{"formula": "CaY4Bi4Te", "sg": "I4/mmm", "case": "H_i", "xc": "r2SCAN", "remark": "in a cell of 20 atoms", "Eb of one added H atom [eV]": -0.91, "volume occupied by a single inserted H atom [Å3]": 2.5}